| Compound | Symmetry | Method | Result |
|---|---|---|---|
| N₄Ti₄V | I4/m, No. 87 | SevenNet-l3i5 (machine-learned potential) | cell volume (18 atoms) 186.9 Å³; volume per atom 10.38 Å³ |
| La₂LiO₆Ru | C2/m, No. 12 | SevenNet-l3i5 (machine-learned potential) | cell volume (20 atoms) 251.6 Å³ |